Calculated properties

Task: estimate the r²SCAN+D3(BJ) result for Au3SF2 [Immm] (+2.4% uniaxial strain along [100]).
Answer: softest optical mode frequency at q = 0 (negative if unstable) -97.03 cm-1

Task: estimate the PBEsol result for Mg2Cd3S5 [Imm2].
Answer: computed min. direct gap 1.647 eV

Task: estimate the HSE06 result for RbMgRhCl6 [P312].
Answer: computed bandgap 3.63 eV

Task: estimate the r2SCAN result for KCu3F8 [C2/m].
Answer: ΔE_hull 27 meV atom⁻¹, cohesive energy (E_coh) 3.64 eV atom⁻¹ and crystal density 4.23 g/cm^3

Task: estimate the r2SCAN result for Ca2Rh4InGe3 [P-4m2].
Answer: calcium 3d density of states at the Fermi energy per eV per calcium atom 0.25, rhodium 4d density of states at the Fermi energy per eV per rhodium atom 0.44, indium 5s density of states at the Fermi energy per eV per indium atom 0.065, indium 5p density of states at the Fermi energy per eV per indium atom 0.36, germanium 4s density of states at the Fermi energy per eV per germanium atom 0.047 and germanium 4p density of states at the Fermi energy per eV per germanium atom 0.35

Q: What does r²SCAN+rVV10 give for the (010) Ba2BiAlS5 surface [Cmc21] (S-terminated, with S beneath, from the bulk band edges)?
A: The E_vac − E_VBM is 6.38 eV.

Q: What does r2SCAN give for Ti2Ir9Zn [P4/mmm]?
A: The bulk modulus B0 is 307 GPa.

Q: What does r2SCAN give for D022 vanadium trialuminide?
A: The mean atoms-in-molecules (AIM) basin volume for V is 14.7 Å³ and the mean atoms-in-molecules (AIM) basin volume for Al is 14.3 Å³.

Task: estimate the HSE06 result for Sr2Ir(OH)8 [P21/c].
Answer: computed bandgap 2.14 eV

Q: What does r2SCAN give for HoRh3B [Pm-3m]?
A: The elastic modulus c11 is 374 GPa, the elastic modulus c12 is 111 GPa and the elastic modulus c44 is 77.2 GPa.

Q: What does r2SCAN give for Ca2Au4Zn3Ge [P-4m2]?
A: The number of electrons in occupied 5d states per Au atom is 9.8, the mean energy of the filled gold 5d states measured from the Fermi level is -5.02 eV, the number of electrons in occupied 3d states per Zn atom is 10, the mean energy of the filled zinc 3d states measured from the Fermi level is -7.62 eV, the number of electrons in occupied 4s states per Ge atom is 1.7 and the mean energy of the filled germanium 4s states measured from the Fermi level is -8.67 eV.

Q: What does r²SCAN+rVV10 give for C14H28N4O18S2V2 [P-1]?
A: The electron effective mass mn* (density of states) is 16 mₑ, the electron effective density of states (Nc) at room temperature is 1.7e+21 cm⁻³, the spacing of the two lowest conduction bands in the spin channel of the CBM is 0.41 eV, the m*_DOS,h is 24 mₑ, the NV (300 K) is 3e+21 cm⁻³ and the E(VB) − E(VB−1) in the spin channel of the valence-band maximum is 1.56 eV.

Q: What does an optimally tuned hybrid with spin-orbit coupling give for BaTaVO6 [Pmc21]?
A: The computed bandgap is 2.73 eV.

Q: What does MACE-MPA-0 (machine-learned potential) give for KNaTiWN4 [I-4]?
A: The atomic volume is 16.8 A^3/atom.

Q: What does r2SCAN give for Sr2Al3Ge [Pmm2]?
A: The mean Bader charge on strontium atoms is 1.36 e, the mean Bader charge on aluminum atoms is -0.15 e and the mean Bader charge on germanium atoms is -2.28 e.

Q: What does HSE06 give for CoPt8 [I4/mmm] (remark: doubtful: it includes the strain energy of another functional's geometry)?
A: The formation energy per atom is -0.21 eV atom⁻¹.